DFT results

La2Ni3ZnSi4 [P-4m2] was studied in r²SCAN, where its electric field gradient (EFG) V_zz at lanthanum nuclei equals 5.89 ×10²¹ V/m², its η_Q(La) equals 0.54, its La quadrupolar coupling constant C_Q (absolute value) equals 29.4 MHz, its highest-frequency La NQR line equals 6.10 MHz, its electric field gradient (EFG) V_zz at zinc nuclei equals -2.44 ×10²¹ V/m² and its η_Q(Zn) equals 0.00.

Within r²SCAN, Y3Cu [Cmcm, #63] is found to have an electric field gradient (EFG) V_zz at copper nuclei of 4.12 ×10²¹ V/m², a η_Q(Cu) of 0.09, a Cu quadrupolar coupling constant C_Q (absolute value) of 21.9 MHz and a highest-frequency Cu NQR line of 11.0 MHz.

C15H12BrClN2O3 [Cc] was studied in r2SCAN+rVV10, where its electric field gradient (EFG) V_zz at bromine nuclei equals 76.4 ×10²¹ V/m², its η_Q(Br) equals 0.09, its Br quadrupolar coupling constant C_Q (absolute value) equals 570 MHz, its highest-frequency Br NQR line equals 285 MHz, its electric field gradient (EFG) V_zz at chlorine nuclei equals 35.8 ×10²¹ V/m² and its η_Q(Cl) equals 0.05.

Y2PdPt3Si4 [P-4m2, #115] was studied in r²SCAN, where its electric field gradient (EFG) V_zz at yttrium nuclei equals 2.67 ×10²¹ V/m², its η_Q(Y) equals 0.24, its electric field gradient (EFG) V_zz at palladium nuclei equals 1.76 ×10²¹ V/m², its η_Q(Pd) equals 0.00, its Pd quadrupolar coupling constant C_Q (absolute value) equals 28.1 MHz and its highest-frequency Pd NQR line equals 8.43 MHz.

Rb11O5Br [C2/m] was studied in r2SCAN+rVV10, where its electric field gradient (EFG) V_zz at bromine nuclei equals 6.67 ×10²¹ V/m², its η_Q(Br) equals 0.58, its Br quadrupolar coupling constant C_Q (absolute value) equals 49.8 MHz and its highest-frequency Br NQR line equals 26.2 MHz.

Within r2SCAN+rVV10, RbCu2BrCl2 [P21/m] is found to have an electric field gradient (EFG) V_zz at rubidium nuclei of 2.28 ×10²¹ V/m², a η_Q(Rb) of 0.29, a Rb quadrupolar coupling constant C_Q (absolute value) of 7.35 MHz, a highest-frequency Rb NQR line of 3.72 MHz, an electric field gradient (EFG) V_zz at copper nuclei of -3.03 ×10²¹ V/m² and a η_Q(Cu) of 0.85.

BaSr3Pt [I4mm, #107] was studied in r2SCAN+rVV10, where its electric field gradient (EFG) V_zz at barium nuclei equals -2.67 ×10²¹ V/m², its η_Q(Ba) equals 0.00, its Ba quadrupolar coupling constant C_Q (absolute value) equals 15.2 MHz and its highest-frequency Ba NQR line equals 7.62 MHz.

Within r²SCAN, Rb3Cd2F7 [I4/mmm, #139] is found to have an electric field gradient (EFG) V_zz at cadmium nuclei of -1.79 ×10²¹ V/m² and a η_Q(Cd) of 0.00.